Computed values

* SeTe4Zn5 (I-4m2): r2SCAN meta-GGA volume of the unit cell (20 atoms) 547.0 Å³
* AgHfSn (P6_3mc): MACE-MPA-0 (machine-learned potential) unit cell volume 125.0 Å³, number of atoms in the cell 6, volume per atom 20.83 Å³
* N2OSr3Zn (P4/mmm): MACE-MPA-0+D3(BJ) (machine-learned potential) unit cell volume (Z = 1) 126.3 Å³
* B4Co11Sm3 (P6/mmm): DFT (PBE) unit-cell volume 218.0 Å³, number of atoms in the cell 18, volume per atom 12.11 Å³